Simulation summary

## LiCaBiTe in P4/nmm, #129
r2SCAN+rVV10, from the optical spectrum results
Drude plasma frequency: 4.96 eV

## TaZr2C2N in P3m1, #156
DFT-PBEsol results
ρ: 9.372 g/cc
average nearest-neighbor distance ⟨dNN⟩: 2.248 Å
unit cell dimension a: 3.227 Å
unit cell dimension c: 7.886 Å
mean distance d_avg of the 6 nearest atoms from the Ta site: 2.224 Å

## WVGe2Si2 in P4/mmm, #123
DFT-PBEsol results
ΔHf: -0.31 eV atom⁻¹

## YCu6O8 in Fm-3m, #225, double counting: following, kelvin: 600
PBEsol+DMFT at 600 K, paramagnetic results
energy gap from paramagnetic DMFT: 0.0 eV
max. long-lived local moment mz (DMFT, PM phase): 0.5 Bohr magnetons
maximum root-mean-square z component of the instantaneous local moment in DMFT: 0.89 Bohr magnetons

## CaF2 in Fm-3m
GLLB-SC results
effective mass of electrons: 0.62 m0

## TlInSe2 in P63/mmc
r2SCAN+rVV10 results
ΔHf: -0.64 eV atom⁻¹

## Cu3Tl2Al8Pb2 in I4/mmm, #139
anisotropic Eliashberg theory in r2SCAN results
Tc (anisotropic Eliashberg, r2SCAN): 2.0 K

## Ba4Cu3FeO8 in P42/mmc
a study of an altermagnet's splitting in HSE06 (with r2SCAN's k-mesh correction) results
remark: from a coarse k-mesh
HSE06 mean altermagnetic band splitting: 0.030 eV

## LiZnPS4 in I-4, #82
HSE06@PBE results
computed smallest valence-to-conduction band gap at the same k-point: 4.260 eV

## Ca3Hg4Po in R-3m, #166
DFT-r2SCAN results
ρ: 8.31 g/cc
energy above the convex hull of competing phases: 35 meV/atom
cohesive energy: 2.05 eV atom⁻¹
N(EF): 0.32 per eV per atom

## LiPt4Be2 in P4/mmm
DFT-r2SCAN results
ρ: 15.20 g/cc
energy above the convex hull of competing phases: 133 meV/atom
cohesive energy: 5.12 eV atom⁻¹
N(EF): 0.31 per eV per atom

## K2PdBr2F2 in Cmmm, #65
r2SCAN+rVV10 results
computed smallest direct gap: 1.16 eV

## rock salt SrS
PW91 results
hole effective mass (harmonic mean over directions): 0.518 m0

## Pt in Fm-3m, at 20 GPa
DFT-PBEsol results
electron-phonon coupling strength λ: 0.453
electron mean free path (EMFP) at 300 K: 7.564 nm
experiment: Pt (Fm-3m) at ambient pressure: electron–phonon coupling constant 0.6 (empirical, from tunnelling, Tc and specific heat)

## TiTa2Re in Fm-3m, #225
DFT-r2SCAN results
atomic volume: 16.6 Å³/atom

## Ta3Al in P63/mmc
SCAN results
density of states within about 0.2 eV of the Fermi energy: 1.242 states/eV per atom

## CaBiSbO6 in P312
DFT-r2SCAN results
magnetization M: 0.00 Bohr magnetons per atom

## B2 AuY in Pm-3m, #221
DFT-r2SCAN results
electron-phonon coupling strength λ: 0.555
electron mean free path (EMFP) at 300 K: 5.089 nm

## Zr3CdAl in Cmmm, #65
DFT-r2SCAN results
magnetization M: 0.00 Bohr magnetons per atom

## zinc blende InP in F-43m, #216, [111] axis strained uniaxially by -1.5%
GW (G0W0 from PBE) results
computed smallest valence-to-conduction band gap at the same k-point: 1.259 eV
experiment: unstrained InP (F-43m): band gap 1.42 eV

## spinel Lu2MgSe4
r2SCAN+rVV10 results
atomic volume: 26.5 Å³/atom

## Pb2CdS2Se in P-3m1, #164
DFT-PBEsol results
ΔHf: -0.52 eV atom⁻¹

## SnPO3F3 in P2/c
r2SCAN+rVV10, calibrated results
¹¹⁹Sn isomer shift: 0.14 mm/s

## Na2HfSe3 in P-31m, gap: G0W0
the Bethe-Salpeter equation (on r2SCAN's bands) results
lowest singlet exciton binding energy from the Bethe–Salpeter equation: 0.299 eV
splitting between the lowest singlet exciton and the first bright exciton: 2 meV
energy of the first non-dark singlet exciton relative to the lowest singlet: 2 meV
total oscillator strength of the lowest bright exciton: 2.36 per nm³
oscillator strength of the first bright exciton along its strongest polarization direction: 3.5 per nm³
singlet–triplet exchange splitting of the lowest exciton: 62.4 meV

## SrMg2As2 in P-3m1, #164, constrained to the SrMg2Sb2 lattice
r2SCAN0 results
computed smallest valence-to-conduction band gap at the same k-point: 2.467 eV

## Li2WO4 in Fd-3m, #227, gap: HSE06, wavelength: 589, thickness: 500
DFT-r2SCAN results
computed Kane parameter Ep for the transition across the lowest direct bandgap: 1.93 eV

## zinc blende AlP, +2% (001) biaxial strain
rSCAN results
energy relative to the unstrained structure: 6.877 meV/atom
mean in-plane stress σ∥ (positive = tensile): 2.637 GPa

## alpha-LiFeO2-type LiInO2, (001) in-plane biaxial strain of +2%, no out-of-plane cell relaxation
PBE+D3 results
effective mass of electrons: 0.28 m0

## KC2N3 in P-62m
r2SCAN+rVV10 results
ρ: 2.27 g/cc
energy above the convex hull of competing phases: 8 meV/atom
cohesive energy: 5.40 eV atom⁻¹

## K2O2 in P63/mmc, #194
r2SCAN+rVV10 results
ρ: 2.68 g/cc
energy above the convex hull of competing phases: 47 meV/atom
cohesive energy: 3.07 eV atom⁻¹
experiment: K2O2 (Cmce): density 2.4 g/cm³

## Cd3Pb2SiCl18, sheet, on the lattice of Zn3Pb2SiCl18
HSE06@PBE results
computed smallest valence-to-conduction band gap at the same k-point: 2.753 eV

## K2FeAuI6 in P21/c, #14
r2SCAN+rVV10 results
ρ: 4.99 g/cc
energy above the convex hull of competing phases: 79 meV/atom
cohesive energy: 2.68 eV atom⁻¹